compound; symmetry; measured; method; result
C12H20CuN12Na2O18; No. 2; -; r2SCAN+rVV10; net magnetization 0.020 T
Mg3Al7Si4O22; Amm2; -; r2SCAN meta-GGA; net magnetization 0.031 T
Fr2RbYbF6; No. 225; -; r2SCAN meta-GGA; net magnetization 0.052 T
La4Ni3O10; I4/mmm; -; r2SCAN meta-GGA; "net magnetization 0.049 T; P(EF) 27 %"
PaSe2S; No. 11; -; r2SCAN+rVV10; "net magnetization 0.033 T; P(EF) 66 %"
Cu2MnS3; No. 12; -; r2SCAN meta-GGA; "net magnetization 0.34 T; P(EF) 82 %"
CsFeTiSe3; P21/m; -; r2SCAN+rVV10; "net magnetization 0.22 T; P(EF) -99 %"
NiCr2GeO6; No. 146; -; r2SCAN+U; net magnetization 0.48 T
LiCu2BP2O8(OH)2; No. 15; -; r2SCAN+U; net magnetization 0.13 T
RaCe2Mn2O7; No. 139; -; r2SCAN+U; "net magnetization 0.71 T; P(EF) 100 %"
Rh5Cu; No. 8; -; r2SCAN meta-GGA; "net magnetization 0.29 T; P(EF) 12 %"
C1b MnNiSb; -; saturation magnetisation = 0.84 T (cubic, 298 K); r2SCAN meta-GGA; "net magnetization 0.93 T; P(EF) 56 %"